Computed values

Q: What does r2SCAN give for Ba₂SnGeO₆ (Pnma)?
A: The total magnetic moment per formula unit is 0.00 μB.

Task: estimate the r2SCAN result for Ta₂Fe₃Ni (P6₃/mmc).
Answer: net moment per formula unit 0.00 μB

Task: estimate the r2SCAN result for RbBa₂HfTaO₇ (P4/mmm).
Answer: total spin moment 0.00 μB per formula unit

Task: estimate the r2SCAN result for Hf₈Ga₄N (P4/mmm).
Answer: magnetic moment per formula unit 0.00 μB